Compound, Space group, Functional, Result
Rb2AgNbS4, Fddd, r2SCAN+rVV10 and r2SCAN, hole Fröhlich coupling constant 3.85; polaronic binding energy of a hole 71 meV; h⁺ polaron eff. mass 4.4 mₑ; averaged LO-phonon energy ELO 17 meV
MgAu₂(SO₄)₄, #43, r2SCAN meta-GGA, hole Fröhlich coupling constant 6.29; averaged LO-phonon energy ELO 64 meV